Ta₃Nb₆Mo in P2₁/m
functional: r2SCAN
average Bader charge of Ta: -0.10 e
average Bader charge of Nb: 0.16 e
average Bader charge of Mo: -0.68 e

BAl₄AsSb₄ in Imm2
functional: PET-OMAD-S (machine-learned potential)
enthalpy of formation: 0.04 eV per atom

Cu2MgSiS4 in Pmn21, holes
functional: HSE06 + spin-orbit coupling
peak relaxation-time-normalized power factor at room temperature: 7.1 ×10¹⁰ W/(m K² s)
peak relaxation-time-normalized power factor at 600 K: 26 ×10¹⁰ W/(m K² s)
peak relaxation-time-normalized power factor at 900 K: 42 ×10¹⁰ W/(m K² s)

Cs₂MgGe₄ in F4̄3m
functional: r2SCAN
enthalpy of formation: -0.23 eV per atom

TaWIr₃Co₃ in Amm2, at p = 20 GPa
functional: r2SCAN
longest center-to-vertex distance in the W coordination polyhedron: 2.714 Å
relative volume change: -5.775 %

MoPtAl₂ in P4/mmm, (001) biaxial strain, ε = -2%
functional: WC
D(E) averaged from about 0.2 eV below to about 0.2 eV above E_F: 0.767 states/eV per atom
average band velocity magnitude at E_F: 3.017 10⁵ m/s

FeCo₄Ga in C2/m, Sᵢ center
functional: r2SCAN
remark: with the framework broken
binding energy E_b of one inserted S atom: -2.52 eV

cubic TaN(100)/tetragonal MgF₂(100) Schottky contact
functional: r2SCAN+rVV10 with HSE06 band edges
remark: this method failed a lab check: a barrier's change between two metals on one substrate
Schottky barrier to the conduction band: 1.63 eV
Schottky barrier to the valence band: 8.00 eV

Sc₂InO in R3̄m
functional: r2SCAN+D3(BJ)-ATM
average volume per atom: 16.6 Å³ per atom

CaCu4Al2 in I4/mmm
functional: r2SCAN
unscreened intraband plasma energy: 5.71 eV
smallest principal Drude plasma energy ħω_p: 5.04 eV
lowest plasmon frequency: 13.40 eV
−ε_1/ε_2 at 633 nm: 0.74
total solar absorptance of an opaque surface: 32 %
VLT (10 nm film): 32 %

Sr2Cu2GeSi in P4mm
functional: HSE06
remark: doubtful: it includes the strain energy of another functional's geometry
enthalpy of formation: -0.34 eV per atom

Hf₈Rh₂AgAu in I4/mmm, (110) biaxial strain, ε = -2%
functional: PBEsol
remark: without LO-TO splitting
maximum zone-center phonon frequency (no LO-TO splitting): 182 cm-1

Ti6Al2O in P-3m1
functional: r2SCAN
ε_2 at 3 eV excluding the intraband (Drude) term: 15
ε_2 at 5 eV excluding the intraband (Drude) term: 6.8

LaThN₂I in P2₁/m
functional: PBEsol
bulk modulus: 50 GPa

LaOS in I4/mmm
functional: r2SCAN
effective mass of electrons in the (001) plane: 1.1 m_e
electron effective mass m_e* along the c direction: 0.99 m_e

V5W2Al in I4/mmm
functional: r2SCAN
ε_2 at 3 eV excluding the intraband (Drude) term: 23
ε_2 at 5 eV excluding the intraband (Drude) term: 9.9

nickel metavanadate in C2/m, at 300 kelvin
functional: r2SCAN+U
lattice thermal conductivity along the a axis: 5.1 W/m-K
lattice thermal conductivity along the b axis: 6.8 W/m-K
lattice thermal conductivity along the c axis: 4.4 W/m-K

Cs₂Zn₃S₄ in Ibam
functional: r2SCAN+rVV10
B/G: 1.73
longitudinal sound velocity v_L: 3.82 km/s
shear-wave speed c_s: 2.18 km/s
v_m: 2.42 km/s
Debye temperature θ_D: 247 K
minimal lattice thermal conductivity (k_min): 0.53 W/m-K

cubic K2SiF6 in Fm-3m, holes
functional: HSE06 + spin-orbit coupling
remark: The holes are so heavy that they may hop rather than move in bands, which the calculation assumes
thermopower S with 1e+18 carriers/cm³ at 900 K: 910 μV K⁻¹
thermopower S with 1e+19 carriers/cm³ at 900 K: 712 μV K⁻¹
thermopower S with 1e+20 carriers/cm³ at 900 K: 514 μV K⁻¹
thermopower S with 1e+21 carriers/cm³ at 900 K: 314 μV K⁻¹

NbNi₄Al in C2/m
functional: r2SCAN
unscreened intraband plasma energy: 3.94 eV
smallest principal Drude plasma energy ħω_p: 2.88 eV
lowest plasmon frequency: 16.02 eV
total solar absorptance of an opaque surface: 45 %
VLT (10 nm film): 22 %
bandwidth of hyperbolic dispersion: 0.00 eV

Hf₃Pt₂Ni in P2₁/m
functional: HSE06
D(E) averaged from about 0.4 eV below to about 0.4 eV above E_F: 0.511 states/eV per atom

Ba₂CaB₆O₁₂ in R3̄
functional: r2SCAN
modulus of the calcium nuclear quadrupole coupling e²Qq/h: 2.77 MHz
highest zero-field quadrupole resonance frequency of the Ca nuclei: 0.594 MHz
V_zz(B): 2.56 ×10²¹ V/m²
η_Q(B): 0.65
modulus of the boron nuclear quadrupole coupling e²Qq/h: 2.51 MHz
highest zero-field quadrupole resonance frequency of the B nuclei: 1.34 MHz

Pb₂ZnSn₃Se₆ in C2/m, lattice fixed to that of Pb₂CdSn₃Se₆
functional: PBEsol
remark: without LO-TO splitting
maximum zone-center phonon frequency (no LO-TO splitting): 221 cm-1

BaAu2Ga2 in I4/mmm, (112) surface
functional: r2SCAN+rVV10
E_surf: 0.89 J m⁻²